{"formula": "TiCr₂S₆", "sg": "C2/m", "xc": "rVV10", "shortest S–neighbor distance in the first coordination shell [Å]": 2.363, "longest S bond length in the first coordination shell [Å]": 2.438}